With r2SCAN+rVV10, we obtain for CsNaTe in P4/nmm (element: Na) a lowest frequency by r2SCAN with dispersion forces among the optical phonons at the zone's centre and the waves that double the cell of 15 cm⁻¹.